First-principles data

compound, symmetry, method, unit cell volume (Z = 1) [Å³]
SrBa2BN3, "P4/mmm, No. 123", r²SCAN+rVV10, 136.8